First-principles data

According to r2SCAN, LaYS<sub>2</sub>F<sub>2</sub> (P4mm, #99) has a mean Bader atomic volume of lanthanum of 18.1 Å^3, a mean Bader atomic volume of yttrium of 13.6 Å^3, a mean Bader atomic volume of sulfur of 25.3 Å^3 and a mean Bader atomic volume of fluorine of 11.9 Å^3.
According to r2SCAN, CaPdScO4 (C2/c) (remark: With all its spins parallel, the crystal lies 111 meV per spin above this order in r2SCAN, which is far more than in the model. So its spins don't follow the model, and none of these values can be relied on) has a Curie–Weiss θ of -143 K.
At the HSEsol level, SrCaPb2TeS3 (Pm) shows a calculated E<sub>g</sub> of 2.12 eV.
According to r2SCAN, Ba<sub>3</sub>PbBi<sub>2</sub>O<sub>9</sub> (C2/m, #12) has a net spin moment of 0.00 Bohr magnetons per atom.